DD-RSH-CAM predicts that Sr vacancy in SrLaGaO4 [I4mm] has a transition level above valence band (-1/-2) of 2.38 eV and a transition level below conduction band (-1/-2) of 3.54 eV.

r2SCAN+rVV10 gives KTl2HoCl6 [R-3] a field gradient Vzz (Cl) of 2.37 ×10²¹ V/m², a field gradient's asymmetry (Cl) of 0.51, a quadrupole coupling size (Cl) of 4.69 MHz and a highest NQR line (Cl) of 2.45 MHz.

r2SCAN meta-GGA predicts that YAcPuO6 [P-31c] has an electron effective mass of 25.00 electron masses.

r2SCAN + SOC gives hole-type charge carriers in TaSbO5 [C2/c] a Seebeck coefficient at 300 K (doping 1e+18 per cm³) of 585 μV/K, a Seebeck coefficient at 300 K (doping 1e+19 per cm³) of 387 μV/K, a Seebeck coefficient at 300 K (doping 1e+20 per cm³) of 199 μV/K and a Seebeck coefficient at 300 K (doping 1e+21 per cm³) of 67 μV/K.

HISS predicts that a (10-10) slab of Ba2Ag3In6 [P-62m] (14.9 Å film) has a density of states within about 0.2 eV of the Fermi level of 0.293 states/eV per atom.

r2SCAN meta-GGA predicts that V2Fe3Zn [P4/mmm] has a field gradient Vzz (V) of 1.25 ×10²¹ V/m², a field gradient's asymmetry (V) of 0.00, a quadrupole coupling size (V) of 1.57 MHz, a highest NQR line (V) of 0.337 MHz, a field gradient Vzz (Zn) of -1.67 ×10²¹ V/m² and a field gradient's asymmetry (Zn) of 0.00.

r2SCAN+U gives MnGaTeO6 [C2/c] (at 600 K) a cubic forces at classical thermal displacements percent of harmonic of 18, a four phonon percent of heat carrying phonons scattering of 7 and a tunnelling percent of conductivity of 15.

r2SCAN meta-GGA gives kotulskite (PdTe) a compliances at 0 K (S11 + S12) of 6.40 1/TPa, a compliances at 0 K (S13) of -3.40 1/TPa and a compliances at 0 K (S33) of 10.5 1/TPa.